r2SCAN+rVV10 run on Ac3ThPSe5 [Pmn21] finished: mass per unit volume = 7.59 g/cc, energy relative to competing phases = 55 meV atom⁻¹, energy of cohesion = 5.68 eV per atom
r2SCAN meta-GGA run on Zr2Pt2GaAs [I-42d] finished: mass per unit volume = 10.08 g/cc, energy relative to competing phases = 36 meV atom⁻¹, energy of cohesion = 5.88 eV per atom
r2SCAN meta-GGA run on HgSb [Pbca, #61] finished: mass per unit volume = 8.79 g/cc, energy relative to competing phases = 32 meV atom⁻¹, energy of cohesion = 1.47 eV per atom, electronic density of states at the Fermi level N(E_F) = 0.022 per eV per atom
r2SCAN meta-GGA run on L21 ScCo2Ge finished: mass per unit volume = 7.43 g/cc, energy relative to competing phases = 100 meV atom⁻¹, energy of cohesion = 4.75 eV per atom, electronic density of states at the Fermi level N(E_F) = 0.23 per eV per atom